[r²SCAN+rVV10] Ag(001) on Ta2C(0001) (anti-CdI2 structure): work of separation W_sep = 3.23 J m⁻², adhesion work (no more than twice the surface energy of the metal) = 2.59 J m⁻², θ_c = 0 °, interfacial separation = 2.32 angstrom
[r2SCAN meta-GGA] tetragonal Pt2RhIn (space group #139): ρ × λ (worst axis) = 13.6 ×10⁻¹⁶ Ω m², spin polarisation of the current = 42 %
[r2SCAN meta-GGA] orthorhombic Ba3Au4Ga4 (space group #71) (remark: metallic, and in good metals electrons carry most of the heat): B/G ratio = 3.26, v_l = 3.00 km s⁻¹, transverse acoustic velocity = 1.40 km s⁻¹, v_m = 1.57 km s⁻¹, θ_D = 158 K, minimum lattice thermal conductivity κ_min = 0.37 W/m-K
[r2SCAN meta-GGA] monoclinic Zr3Ti2NbN6 (space group #12): DOS within ~0.4 eV of E_F = 0.417 states/eV per atom, highest Gamma-point phonon wavenumber of the calculated cell = 599.8 cm⁻¹, ΔE_mix vs. P4/mmm ZrNbN2 and P4/mmm ZrTiN2 = -7.741 meV per atom
[r²SCAN+rVV10] trigonal SrGaSnH (space group #156): ρ = 5.30 g/cm^3, energy relative to competing phases = -10 meV per atom, atomization energy per atom = 3.27 eV atom⁻¹
[LC-ωPBE] rhombohedral B2Al5As4Sb3 (space group #160): computed band gap E_g = 4.02 eV
[r2SCAN meta-GGA] tetragonal TlCu2Te2 (space group #139): bulk modulus K = 36 GPa
[r²SCAN+rVV10] Hf0.71Ta0.29O2.145 glass (remark: a learned potential made the glass; this method failed its lab check; its conductivities tend to be low): κ_AF at 600 K = 0.984 W/m-K